Within HSE06 hybrid DFT, YGa in Cmcm (lattice fixed to that of YSi) is found to have a wavenumber of the lowest-lying optical phonon at the Brillouin zone centre (negative if imaginary) of 99.18 1/cm.

ordered Mg<sub>0.5</sub>Zn<sub>0.5</sub>O in P-6m2 (at p = 1.5 GPa) was studied in PET-OMat-S (machine-learned potential), where its V/N equals 11.5 Å³/atom.

Within r2SCAN with HSE06 band edges, Mo<sub>2</sub>C deposited on Si(111) (remark: this method failed its lab check) is found to have an n-type Schottky barrier of 0.36 eV and a p-type Schottky barrier of 0.76 eV.

Mo<sub>5</sub>NbRh<sub>2</sub> in P-4m2 was studied in PBEsol+DMFT, where its maximum PM-phase persistent d-shell moment equals 0.162 μB, its largest instantaneous d-electron local moment equals 1.787 μB and its effective mass enhancement equals 1.161.